When LiCu2AgZrSe4 in P-42m ([001], [100] shear strain component = +1.5%) is calculated with HSE06, the calculated minimum vertical band gap is 2.702 eV, the elastic strain energy is 0.268 meV per atom and the shear stress τ is 0.240 GPa.
When Nb7Ru in Im-3m (under uniaxial strain of +4.5% in the [001] direction, other dimensions fixed) is calculated with GFN1-xTB (tight binding), the elastic strain energy is 19.09 meV per atom and the uniaxial normal stress (compression negative) is 6.792 GPa.
When HoAsSe in Pnma is calculated with r2SCAN, the C11 is 147 GPa, the C12 is 41.9 GPa, the C13 is 43.0 GPa, the C22 is 165 GPa, the C23 is 54.9 GPa and the C33 is 153 GPa.
We ran r2SCAN on MgPtSn2 in P-3m1 and found that its enthalpy of formation is -0.4 eV atom⁻¹.
When Rb2AgVTe4 in Fddd is calculated with r2SCAN+rVV10, the calculated band gap Eg is 0.5 eV.
We ran r2SCAN on ScMoSi in P-62m and found that its B0 is 147 GPa.
When Y2MnPt4Al3 in P-4m2 is calculated with r2SCAN, the magnetization M is 0.0 Bohr magnetons per atom.
We ran rev-vdW-DF2 on a freestanding sheet of PbZnSe2 (remark: doubtful) and found that its valence band maximum below the vacuum level is 3.5 eV.